Computed values

r2SCAN+rVV10 run on Li2O4SiSr in P3_121 finished: magnetic moment = 0.00 μB per formula unit
PW91 run on MnFeCo2 in P4/mmm finished: magnetic moment = 9.02 μB per formula unit